First-principles data

Task: estimate the DFT (r2SCAN) result for Y3NiAl3TiO12 (Ia-3).
Answer: cell volume V (Z = 8) 1805 Å³ and volume per atom 11.28 Å³